{"compound": "AgPO3", "space_group": "Pnma", "method": "DFT-r2SCAN", "number of electrons in occupied 4d states per Ag atom": 9.9, "band center ε_4d − E_VBM of occupied Ag states [eV]": -1.85, "number of electrons in occupied 3p states per P atom": 1.1, "band center ε_3p − E_VBM of occupied P states [eV]": -6.75, "number of electrons in occupied 2p states per O atom": 4.9, "band center ε_2p − E_VBM of occupied O states [eV]": -4.36}
{"compound": "Ag10Ge3S11", "space_group": "P-1", "method": "DFT-r2SCAN", "number of electrons in occupied 4d states per Ag atom": 9.8, "band center ε_4d − E_VBM of occupied Ag states [eV]": -3.39, "number of electrons in occupied 4s states per Ge atom": 1.2, "band center ε_4s − E_VBM of occupied Ge states [eV]": -10.54, "number of electrons in occupied 4p states per Ge atom": 2.2, "number of electrons in occupied 3p states per S atom": 4.7}
{"compound": "CuPdHfSi2", "space_group": "I-4m2", "method": "DFT-r2SCAN", "number of electrons in occupied 3p states per Si atom": 3.1, "normalized first moment of the occupied Si 3p projected density of states about E_F [eV]": -4.50}
{"compound": "Ca2Co4Ge3P", "space_group": "P4mm", "method": "DFT-r2SCAN", "number of electrons in occupied 3d states per Co atom": 8.0, "normalized first moment of the occupied Co 3d projected density of states about E_F [eV]": -1.86, "number of electrons in occupied 4s states per Ge atom": 1.5, "normalized first moment of the occupied Ge 4s projected density of states about E_F [eV]": -9.20, "number of electrons in occupied 4p states per Ge atom": 3.3, "normalized first moment of the occupied Ge 4p projected density of states about E_F [eV]": -3.44}
{"compound": "FeY", "space_group": "Pnma", "method": "DFT-r2SCAN", "number of electrons in occupied 4d states per Y atom": 2.1, "normalized first moment of the occupied Y 4d projected density of states about E_F [eV]": -1.55, "number of electrons in occupied 3d states per Fe atom": 6.8, "normalized first moment of the occupied Fe 3d projected density of states about E_F [eV]": -2.28}
{"compound": "RhMnCsCl6", "space_group": "P312", "method": "r²SCAN+U+rVV10", "number of electrons in occupied 5p states per Cs atom": 6.0, "band center ε_5p − E_VBM of occupied Cs states [eV]": -7.15, "number of electrons in occupied 3d states per Mn atom": 5.2, "band center ε_3d − E_VBM of occupied Mn states [eV]": -2.75, "number of electrons in occupied 4d states per Rh atom": 7.6, "band center ε_4d − E_VBM of occupied Rh states [eV]": -2.08}
{"compound": "CoFeScSi2", "space_group": "I-4m2", "method": "DFT-r2SCAN", "number of electrons in occupied 3d states per Sc atom": 1.9, "normalized first moment of the occupied Sc 3d projected density of states about E_F [eV]": -2.26, "number of electrons in occupied 3d states per Fe atom": 7.1, "normalized first moment of the occupied Fe 3d projected density of states about E_F [eV]": -1.64, "number of electrons in occupied 3d states per Co atom": 8.0, "normalized first moment of the occupied Co 3d projected density of states about E_F [eV]": -1.98}
{"compound": "GaPdMgSc", "space_group": "F-43m", "method": "DFT-r2SCAN", "number of electrons in occupied 3d states per Sc atom": 2.0, "normalized first moment of the occupied Sc 3d projected density of states about E_F [eV]": -1.98, "number of electrons in occupied 4d states per Pd atom": 9.4, "normalized first moment of the occupied Pd 4d projected density of states about E_F [eV]": -3.26, "number of electrons in occupied 4s states per Ga atom": 1.4, "normalized first moment of the occupied Ga 4s projected density of states about E_F [eV]": -6.47}
{"compound": "Cr3CsS5", "space_group": "C2/m", "method": "DFT-r2SCAN", "number of electrons in occupied 5p states per Cs atom": 5.9, "band center ε_5p − E_VBM of occupied Cs states [eV]": -8.59, "number of electrons in occupied 3d states per Cr atom": 4.7, "band center ε_3d − E_VBM of occupied Cr states [eV]": -2.21, "number of electrons in occupied 3p states per S atom": 4.8, "band center ε_3p − E_VBM of occupied S states [eV]": -2.89}
{"compound": "AlNi2Sc2", "space_group": "Immm", "method": "DFT-r2SCAN", "number of electrons in occupied 3d states per Sc atom": 1.9, "normalized first moment of the occupied Sc 3d projected density of states about E_F [eV]": -2.09, "number of electrons in occupied 3d states per Ni atom": 8.9, "normalized first moment of the occupied Ni 3d projected density of states about E_F [eV]": -2.26, "number of electrons in occupied 3p states per Al atom": 2.7, "normalized first moment of the occupied Al 3p projected density of states about E_F [eV]": -2.79}
{"compound": "Rb3Fr5F8", "space_group": "R-3m", "method": "DFT-r2SCAN", "number of electrons in occupied 4p states per Rb atom": 6.0, "band center ε_4p − E_VBM of occupied Rb states [eV]": -7.99, "number of electrons in occupied 2p states per F atom": 5.8, "band center ε_2p − E_VBM of occupied F states [eV]": -0.66}
{"compound": "TbNi9In2", "space_group": "P4/mbm", "method": "DFT-r2SCAN", "number of electrons in occupied 5p states per In atom": 2.5, "normalized first moment of the occupied In 5p projected density of states about E_F [eV]": -3.98}
{"compound": "KTeI3", "space_group": "P1", "method": "r²SCAN+rVV10", "number of electrons in occupied 3p states per K atom": 6.0, "band center ε_3p − E_VBM of occupied K states [eV]": -13.39, "number of electrons in occupied 5s states per Te atom": 2.0, "band center ε_5s − E_VBM of occupied Te states [eV]": -10.86, "number of electrons in occupied 5p states per Te atom": 3.7, "number of electrons in occupied 5p states per I atom": 5.3}
{"compound": "Fe6ZrGe4", "space_group": "R-3m", "method": "DFT-r2SCAN", "number of electrons in occupied 4d states per Zr atom": 3.4, "normalized first moment of the occupied Zr 4d projected density of states about E_F [eV]": -2.77, "number of electrons in occupied 3d states per Fe atom": 6.8, "normalized first moment of the occupied Fe 3d projected density of states about E_F [eV]": -3.08, "number of electrons in occupied 4s states per Ge atom": 1.4, "normalized first moment of the occupied Ge 4s projected density of states about E_F [eV]": -9.81}
{"compound": "HgNiCoF6", "space_group": "P-31c", "method": "r²SCAN+U", "number of electrons in occupied 2p states per F atom": 5.7, "band center ε_2p − E_VBM of occupied F states [eV]": -3.95}
{"compound": "MnNiRb2Se4", "space_group": "Fddd", "method": "r²SCAN+rVV10", "number of electrons in occupied 4p states per Se atom": 4.8, "normalized first moment of the occupied Se 4p projected density of states about E_F [eV]": -2.46}
{"compound": "AlCu2La6", "space_group": "Immm", "method": "DFT-r2SCAN", "number of electrons in occupied 3p states per Al atom": 2.1, "normalized first moment of the occupied Al 3p projected density of states about E_F [eV]": -1.37}
{"compound": "Al8Sc3La", "space_group": "P3m1", "method": "DFT-r2SCAN", "number of electrons in occupied 5d states per La atom": 2.7, "normalized first moment of the occupied La 5d projected density of states about E_F [eV]": -2.14, "number of electrons in occupied 4f states per La atom": 0.2, "normalized first moment of the occupied La 4f projected density of states about E_F [eV]": -1.36, "number of electrons in occupied 3d states per Sc atom": 1.8, "normalized first moment of the occupied Sc 3d projected density of states about E_F [eV]": -1.38}
{"compound": "Ba6IrAgAu2", "space_group": "R3", "method": "DFT-r2SCAN", "number of electrons in occupied 5d states per Au atom": 9.9, "normalized first moment of the occupied Au 5d projected density of states about E_F [eV]": -4.67}
{"compound": "GaCuZrSc", "space_group": "F-43m", "method": "DFT-r2SCAN", "number of electrons in occupied 4s states per Ga atom": 1.2, "normalized first moment of the occupied Ga 4s projected density of states about E_F [eV]": -6.79, "number of electrons in occupied 4p states per Ga atom": 2.7, "normalized first moment of the occupied Ga 4p projected density of states about E_F [eV]": -2.37}
{"compound": "Na6P4O10·4H2O", "space_group": "P-1", "method": "DFT-r2SCAN", "number of electrons in occupied 1s states per H atom": 0.4, "band center ε_1s − E_VBM of occupied H states [eV]": -7.89, "number of electrons in occupied 3p states per P atom": 1.8, "band center ε_3p − E_VBM of occupied P states [eV]": -5.66, "number of electrons in occupied 2p states per O atom": 5.1, "band center ε_2p − E_VBM of occupied O states [eV]": -3.72}
{"compound": "In2Y6ON", "space_group": "Fm-3m", "method": "DFT-r2SCAN", "number of electrons in occupied 2p states per O atom": 4.9, "normalized first moment of the occupied O 2p projected density of states about E_F [eV]": -6.43, "number of electrons in occupied 2p states per N atom": 4.1, "normalized first moment of the occupied N 2p projected density of states about E_F [eV]": -4.28}
{"compound": "Ga4Co9Ce", "space_group": "I4/mcm", "method": "DFT-r2SCAN", "number of electrons in occupied 4s states per Ga atom": 1.2, "normalized first moment of the occupied Ga 4s projected density of states about E_F [eV]": -7.30, "number of electrons in occupied 4p states per Ga atom": 2.5, "normalized first moment of the occupied Ga 4p projected density of states about E_F [eV]": -3.66}
{"compound": "Ti5Mn3CaSr7O24", "space_group": "Cm", "method": "r²SCAN+U", "number of electrons in occupied 3d states per Mn atom": 4.8, "band center ε_3d − E_VBM of occupied Mn states [eV]": -4.24, "number of electrons in occupied 3d states per Ti atom": 1.9, "band center ε_3d − E_VBM of occupied Ti states [eV]": -3.42, "number of electrons in occupied 2p states per O atom": 5.1, "band center ε_2p − E_VBM of occupied O states [eV]": -2.35}